DFT results

Task: estimate the r²SCAN result for Cd2NiCo (space group No. 123).
Answer: lowest optical phonon at the zone centre (negative if imaginary) 105.8 cm⁻¹

Q: What does r²SCAN give for FeMn2 (space group No. 139)?
A: The permittivity at 633 nm (ε1) is 0.34 and the permittivity at 633 nm (ε2) is 29.

Task: estimate the r²SCAN result for Au2PSe (space group No. 166).
Answer: volume 18.7 Å³ per atom

Task: estimate the r²SCAN result for antimony-121 Mössbauer spectra of CuYbSb2 (space group No. 129).
Answer: mean isomer shift against InSb -0.22 mm/s

Task: estimate the r²SCAN+U shifted to the HSE06 gap result for Ta2FeCa2O8 (space group No. 15).
Answer: refractive index at long wavelengths 2.04, electronic permittivity 4.14, refractive index at 589 nm 2.08, birefringence at long wavelengths 0.057, birefringence at 589 nm 0.059 and Abbe number 30

Task: estimate the HSE result for FePtNi (space group I4mm) (+2.4% biaxial strain in the (110) plane) (remark: doubtful: it relaxed to a cell whose proportions differ from the given one's by over 8%).
Answer: calculated band gap 0.00 eV

Q: What does r²SCAN give for the (10-11) facet of AlPt2Sr (space group No. 166) (terminated by a half-occupied layer of Sr, with Pt beneath)?
A: The work function is 2.82 eV.

Q: What does r²SCAN+rVV10 give for C20H12Ag2O4 (space group No. 15)?
A: The hole mass (along c) is 1.3 m_e and the hole mass (along b) is 2.5 m_e.